Simulation summary

## Ba-Tl-Bi compound BaTlBi [#156]
r2SCAN+rVV10 results
ab-plane effective electron mass: 0.19 m₀
electron effective mass along c: 0.57 m₀

## Bi2Cu2InO4Se2 [#139]
r2SCAN+rVV10 results
N(EF) including spin-orbit coupling: 0.19 per eV per atom

## Al2Si2O5(OH)4 [Cc]
r2SCAN+rVV10 results
elastic constant C46: 1.3 GPa

## MnPd2 [Pnma], (210) surface
r2SCAN results
WF: 4.66 eV

## C24H20O10S2 [#2]
HSE06 results
theoretical minimum vertical gap between the valence and conduction bands: 3.24 eV
theoretical band-gap energy (incl. SOC): 3.22 eV

## DyNiSi2 (dysprosium nickel silicide) [#63]
r2SCAN results
real part of the relative permittivity at 633 nm: 4.6
imaginary part of the dielectric function at 633 nm: 18

## Ti4Ru5Ge (titanium ruthenium germanide) [#123], (110)-oriented surface, d_slab = 8.6 Å
HSE06 results
remark: doubtful: it includes the strain energy of another functional's geometry
E_surf: 2.59 J/m2

## tolovkite (IrSbS) [P213], holes
HSE06 + SOC results
absolute Seebeck coefficient S(T = 300 K) at doping level N = 1e+18 cm⁻³: 541 μV K⁻¹
absolute Seebeck coefficient S(T = 300 K) at doping level N = 1e+19 cm⁻³: 345 μV K⁻¹
absolute Seebeck coefficient S(T = 300 K) at doping level N = 1e+20 cm⁻³: 164 μV K⁻¹
absolute Seebeck coefficient S(T = 300 K) at doping level N = 1e+21 cm⁻³: 47 μV K⁻¹

## 2H-AlN, complex formed by a Ge atom occupying an Al lattice site and an Y atom occupying an Al lattice site (Ge_Al–Y_Al)
r2SCAN results
remark: the host may rearrange around Ge_Al–Y_Al(-1)
metastable acceptor ionization energy (0/-1): 3.79 eV

## HfZrMoAu [F-43m]
PET-OMat-S (machine-learned potential) results
frequency of the lowest Γ-point optical mode (negative values denote imaginary frequencies): 117.7 1/cm

## MgBi2 [C2/m]
r2SCAN+rVV10 results
mean atomic volume: 28.6 Å^3/atom

## ordered SrSe0.75S0.25 [#123], Br atom occupying a Se lattice site (Br_Se), crystallographic site 1c, frac. coords. [0.5, 0.5, 0]
HSE06 results
(+1/0) CTL above the VBM: 3.05 eV
donor ionization energy (+1/0): 0.05 eV